Formula, Symmetry, Functional, Result
Ge5Si, "Imm2, orthorhombic", r2SCAN meta-GGA, unit cell volume 267.7 Å³; number of atoms in the cell 12
gamma-cuprous iodide, -, r2SCAN meta-GGA, unit cell volume 218.5 Å³; number of atoms in the cell 8
SrCd2S3, "Cmmm, orthorhombic", optB88-vdW, unit cell volume (12 atoms) 311.3 Å³
Pb3Se2Te, "C2/c, monoclinic", DFT (PBE), unit cell volume 759.8 Å³; number of formula units Z 4; volume per atom 31.66 Å³